First-principles data

1. YPt2Ni [P4/mmm]: WC density of states N(E) averaged over approximately E$_{F}$ ± 0.2 eV 0.795 states/eV per atom, Fermi velocity averaged over the Fermi surface 3.127 10⁵ m/s, spin polarization around the Fermi energy -38.45 %, maximum spin magnetic moment on a single atom 0.335 Bohr magnetons